Calculated properties

r2SCAN gives CuGa4RhSc2 (No. 38) a unit cell volume (Z = 2) of 258.7 Å³ and a volume per atom of 16.17 Å³. r2SCAN predicts that AlLuOY2 (No. 123) has a conventional cell volume of 102.4 Å³ and a number of formula units Z of 1. LDA gives Mg2O6SnTi (No. 25) a volume of the unit cell of 125.2 Å³ and a number of atoms in the cell of 10. r2SCAN gives Pr2Si4Tb3 (No. 62) a conventional cell volume (36 atoms) of 887.0 Å³. r2SCAN+D3(BJ) predicts that α-selenious anhydride has a unit cell volume (Z = 8) of 351.9 Å³ and a volume per atom of 14.66 Å³. r2SCAN gives AgAu2In (No. 119) a unit cell volume of 146.8 Å³ and a number of formula units Z of 2. PET-OMAD-S (machine-learned potential) gives Sr3Au4Al2 (C2/m) a cell volume of 432.5 Å³ and a number of atoms in the cell of 18. r2SCAN gives ZrSi (zirconium monosilicide) (No. 198) a unit cell volume (Z = 4) of 150.5 Å³ and a volume per atom of 18.81 Å³. PET-OMat-S (machine-learned potential) predicts that Al5Nb3 (No. 123) has a unit cell volume (Z = 1) of 132.7 Å³. r2SCAN gives Hf6N7Nb (No. 148) a unit-cell volume (hexagonal axes) of 482.6 Å³ and a number of atoms in the cell of 42. r2SCAN gives NbN (R3m) a unit cell volume (hexagonal axes) of 129.6 Å³ and a number of atoms in the cell of 12. r2SCAN predicts that CoMoN4V (No. 91) has a cell volume (28 atoms) of 275.5 Å³ and a volume per atom of 9.840 Å³. PBEsol predicts that Cs3F4Fr3H2 (No. 12) has a volume of the conventional unit cell (Z = 2) of 684.2 Å³. r2SCAN gives ScZnGaSi (Pmmm) a unit cell volume of 64.03 Å³ and a number of formula units Z of 1. r2SCAN gives C2CaLaNi8 (No. 191) a cell volume of 147.4 Å³ and a number of formula units Z of 1. WC predicts that ScAuF4 (P4/mmm) has a unit cell volume (Z = 1) of 76.93 Å³. r2SCAN predicts that Ac2NaO6Re (No. 225) has a unit cell volume of 538.8 Å³ and a number of formula units Z of 4. MS-B86bl predicts that GaNbO4 (gallium orthoniobate) (No. 216) has a unit-cell volume of 605.3 Å³ and a number of atoms in the cell of 24. r2SCAN+U gives AgCrF4O (No. 2) a volume of the unit cell (7 atoms) of 89.60 Å³ and a volume per atom of 12.80 Å³. r2SCAN predicts that BiO8P2Y (No. 119) has a unit-cell volume (24 atoms) of 300.7 Å³. PBEsol gives Al4Fe5Ge (No. 123) a cell volume V (Z = 1) of 114.8 Å³ and a volume per atom of 11.48 Å³. SevenNet-l3i5 (machine-learned potential) gives BCa2Ir (No. 160) a cell volume V (hexagonal axes, 12 atoms) of 284.0 Å³. PET-OMat-S (machine-learned potential) predicts that MoTa4Ti (No. 12) has a volume of the conventional unit cell of 211.3 Å³, a number of formula units Z of 2 and a volume per atom of 17.60 Å³. r2SCAN gives In4AlAs4Sb (R3m) a unit cell volume (hexagonal axes) of 858.0 Å³ and a number of atoms in the cell of 30. HSE06 predicts that CoFeRu4Sc6 (No. 123) (remark: doubtful) has a unit cell volume of 198.8 Å³ and a number of atoms in the cell of 12. HSE06 gives CdCu2S3SiTe (No. 8) a unit-cell volume (Z = 2) of 343.4 Å³. r2SCAN+rVV10 gives Pt5AgP (P4/mmm) a cell volume V of 107.5 Å³, a number of formula units Z of 1 and a volume per atom of 15.36 Å³. vdW-DF-C09 predicts that Cs2F6Pb (No. 164) has a volume of the conventional unit cell (Z = 1) of 164.9 Å³. PET-OMat-S (machine-learned potential) predicts that Pd2PtSc (No. 123) has a unit cell volume of 64.27 Å³ and a number of atoms in the cell of 4. HSE06 predicts that MgO4Zn3 (No. 115) has a cell volume of 190.4 Å³ and a number of formula units Z of 2. r2SCAN gives B13C2 (R-3m) a unit cell volume (hexagonal axes) of 334.1 Å³, a number of atoms in the cell of 45 and a volume per atom of 7.423 Å³. rigid-ion Morse (force field) gives TiSiO4 (Ima2) a volume of the conventional unit cell of 539.2 Å³ and a number of formula units Z of 4.